First-principles data

CdI (R-3m) by r²SCAN → high-frequency dielectric constant ε_∞ (r2SCAN) 5.15
Al2SiO5 (Pmmn) by r²SCAN → high-frequency dielectric constant ε_∞ (r2SCAN) 2.90
3C-SiC (F-43m) by r²SCAN → high-frequency dielectric constant ε_∞ (r2SCAN) 6.52 [experiment: electronic permittivity = 6.5 (3C)]
GeSi4Se6 (F-43m) by r²SCAN → high-frequency dielectric constant ε_∞ (r2SCAN) 6.12
MgTiN2 (I-42d) by r²SCAN → high-frequency dielectric constant ε_∞ (r2SCAN) 6.08
SrGeSe2 (Pmc21) by r²SCAN → high-frequency dielectric constant ε_∞ (r2SCAN) 9.44
IrRu3Sn6LaTe6 (R-3) by r²SCAN → high-frequency dielectric constant ε_∞ (r2SCAN) 20.15
TlKSe (P21/m) by r²SCAN → high-frequency dielectric constant ε_∞ (r2SCAN) 5.59
Lu2Ba2O5 (Ima2) by r²SCAN → high-frequency dielectric constant ε_∞ (r2SCAN) 3.78
monoclinic Ga2S3 by r²SCAN → high-frequency dielectric constant ε_∞ (r2SCAN) 5.57 [experiment: Ga2S3 (γ, F-43m): electronic permittivity = 5.8 (298 K, infrared reflectivity)]
SiSe2 (I-42d) by r²SCAN → high-frequency dielectric constant ε_∞ (r2SCAN) 5.98
TaCsO3 (P4mm) by r²SCAN → high-frequency dielectric constant ε_∞ (r2SCAN) 3.60
CuKS (Pnma) by r²SCAN → high-frequency dielectric constant ε_∞ (r2SCAN) 3.76
CuYSrS3 (Pnma) by r²SCAN → high-frequency dielectric constant ε_∞ (r2SCAN) 5.95
CdTe by r²SCAN → high-frequency dielectric constant ε_∞ (r2SCAN) 7.42 [experiment: electronic permittivity = 7.2 (cubic)]
As2Te2S (R-3m) by r²SCAN → high-frequency dielectric constant ε_∞ (r2SCAN) 36.79
TiSc2O5 (Cmc21) by r²SCAN → high-frequency dielectric constant ε_∞ (r2SCAN) 4.40